Simulation summary

Formula & Space group & Method & Calculated energy band gap [eV] & observed \\
\hline
zinc blende CdS & F-43m & GW (G₀W₀@r2SCAN) & 2.37 & band gap 2.42 eV (sphalerite, 298 K) \\
TiAlGe & P-62m & PBEsol+DMFT & 0.00 & - \\